Q: What does HISS give for ZrNiCuAl in P63mc?
A: The DOS near EF (about ±0.2 eV) is 0.435 states/eV per atom.

Task: estimate the r2SCAN result for CaAg6Al6 in Immm.
Answer: average interband ε₂ between 800 and 2500 nm 58

Task: estimate the PET-OMat-S (machine-learned potential) result for WRuCoNi in Pmmm (+3% biaxial strain in the (001) plane, other dimensions held) (remark: without LO-TO splitting).
Answer: maximum zone-center phonon frequency (no LO-TO splitting) 222 1/cm

Q: What does PET-OMAD-S (machine-learned potential) give for NaLiZnTe2 in P3m1 (+3% biaxial strain in the (0001) plane, other dimensions held)?
A: The elastic strain energy is 10.02 meV per atom and the direction-averaged in-plane stress σip (positive for tension) is 1.976 GPa.

Q: What does r2SCAN give for Na2Zn(SO4)2·4H2O in P21/c?
A: The VB1–VB2 splitting is 0.00 eV.

Task: estimate the HSE06 result for Cl_S in AgCu2PS4 in Pmn21 (Wyckoff position 4b at (0.22, 0.66, 0.63)) (remark: further charges may be stable).
Answer: (+/−) CTL above the VBM 1.08 eV and (+/−) CTL below the CBM 1.34 eV

Q: What does r2SCAN give for Ca3Ag2Au in Cmmm (remark: metallic, and in good metals electrons carry most of the heat)?
A: The Pugh ratio (K/G) is 2.67, the speed of sound (longitudinal) is 3.32 km/s, the S-wave velocity VS is 1.66 km/s, the mean sound velocity vm is 1.86 km/s, the Debye temp. is 191 K and the minimum lattice thermal conductivity κ_min is 0.44 W/(m K).

Task: estimate the r2SCAN with HSE06 band edges result for Ti_Ta in T-yttrium tantalate in I41/a (in the growth environment that most promotes this defect) (remark: further charges may be stable).
Answer: E_f(q = +1, EF = E_VBM) 0.53 eV, E_f(q = -1, EF = E_VBM) 2.71 eV and E_f(q = -2, EF = E_VBM) 8.05 eV

Task: estimate the r2SCAN result for Na10Be4Si4O17 in P-43m (remark: signs depend on the cell's orientation).
Answer: linear electro-optic coefficient r41 0.39 pm/V

Task: estimate the r2SCAN result for MgGaON in Pca21.
Answer: largest eigenvalue of κ_lat (r2SCAN, phonon BTE, T = 300 K) 65.38 W/(m K)

Task: estimate the HSE06 result for wurtzite-derived orthorhombic zinc tin nitride in Pna21.
Answer: theoretical VBM–CBM gap 1.4 eV

Q: What does r2SCAN give for BaP4O11 in P21/c?
A: The elastic constant C11 is 36.5 GPa, the elastic constant C12 is 11.2 GPa, the elastic constant C13 is 42.9 GPa, the elastic constant C22 is 35.5 GPa, the elastic constant C23 is 12.5 GPa and the elastic constant C33 is 51.9 GPa.

Task: estimate the r2SCAN+rVV10 result for C10H22O2 in P21/c.
Answer: theoretical VBM–CBM gap 6.3 eV

Q: What does HSE06 give for BiTa7O19 in P-6c2?
A: The theoretical direct band gap is 4.53 eV.

Task: estimate the HSE06 result for Nb2O5 in Pnma.
Answer: theoretical Eg (direct) 4.442 eV and optical transition energy (median) 8.543 eV
As measured, Nb2O5 (orthorhombic, Pbam) has a band gap of 3.5 eV.

Task: estimate the r2SCAN+U result for SrV2O(PO4)2(100) surface in Pnma (outermost layer Sr, subsurface O, half a plane of O and P).
Answer: bulk CBM minus lowest unoccupied surface-state energy 0.56 eV and direction-averaged surface stress (tensile positive) 1.3 N/m

Task: estimate the r2SCAN + SOC result for free carriers (electrons) in antifluorite lithium telluride.
Answer: S (300 K, doping 1e+18 cm⁻³) -460 μV/K, S (300 K, doping 1e+19 cm⁻³) -266 μV/K, S (300 K, doping 1e+20 cm⁻³) -100 μV/K and S (300 K, doping 1e+21 cm⁻³) -24 μV/K

Task: estimate the r2SCAN result for Sc3CuAu2 in P4/mmm.
Answer: Cu-site Vzz 1.47 ×10²¹ V/m², copper electric field gradient (EFG) asymmetry parameter 0.00, unsigned quadrupole coupling constant (QCC) of Cu 7.84 MHz and highest pure quadrupole resonance frequency of copper 3.92 MHz

Q: What does MS2 give for TiMn2 in P63/mmc?
A: The magnetic moment is 0.1 μB/atom.

Task: estimate the r2SCAN result for Ni7Ga in Fm-3m.
Answer: 3d-projected local density of states at the Fermi level per eV per nickel atom 1.08, 4s-projected local density of states at the Fermi level per eV per gallium atom 0.12 and 4p-projected local density of states at the Fermi level per eV per gallium atom 0.16

Task: estimate the r2SCAN result for La6Mg5Ag in Cmmm.
Answer: color coordinate L* 80, color coordinate a* 4, b* value 1 and C*ab 4

Q: What does RPA, on RPBE's structures give for Pr3Pt8Pb(0001) surface in R3m?
A: The adsorption energy of CO in the random phase approximation is -1.48 eV.

Q: What does evGW0 from r2SCAN give for Li2CdSiSe4 in Pmn21?
A: The smallest direct gap from eigenvalue self-consistent GW0 is 3.86 eV.

Task: estimate the r2SCAN result for SrMg2SnSi in I4mm.
Answer: DOS at the Fermi level (SOC included) 0.23 per eV per atom

Task: estimate the r2SCAN result for InGaTeO6 in P312 (temperature: 300).
Answer: lattice thermal conductivity along the c axis at 300 K (BTE, r2SCAN) 13.81 W/(m K)

Task: estimate the r2SCAN result for Ti4CoCu in P4/mmm.
Answer: plasma energy 3.56 eV, √⟨v_F²⟩ 3.61 ×10⁵ m/s, product of resistivity and mean free path 15.1 ×10⁻¹⁶ Ω m², lowest Drude plasma frequency 2.51 eV, maximum plasma frequency 3.98 eV and ρ0λ along the best axis 11.7 ×10⁻¹⁶ Ω m²

Task: estimate the r2SCAN+rVV10 result for the CdZnTe2(112) [P-4m2] [zincblende (110)]/MoTe2(0001) [P63/mmc] interface.
Answer: work of separation (WoS) 0.215 J/m2, shortest distance across the interface 3.79 Å and interface dipole barrier 0.00788 eV

Q: What does RPBE give for Fe3Co4Ge2(11-20) surface in P-3m1?
A: The work function φ is 4.5 eV.

Q: What does PBEsol give for NbIrCuAl in F-43m (on the lattice of NbCoCuAl)?
A: The DOS near EF (about ±0.2 eV) is 0.291 states/eV per atom and the average electron speed at the Fermi level is 2.004 10⁵ m/s.

Q: What does r2SCAN+U give for Li4CrSnO6 in C2?
A: The saturation magnetisation μ_0M_s is 0.21 T.

Q: What does SCAN give for Au3Rh in Pm-3m?
A: The theoretical VBM–CBM gap is 0.0 eV.

Q: What does r2SCAN give for Cd2Sb2O7 (cadmium pyroantimonate) in P21?
A: The magnetic moment is 0.0 μB/atom.